Q: What does G₀W₀@r2SCAN, with spin-orbit coupling where it matters, at 300 K give for monoclinic LaY3S6 in P2_1/m?
A: The density-of-states mass of the holes by G0W0 is 0.90 mₑ.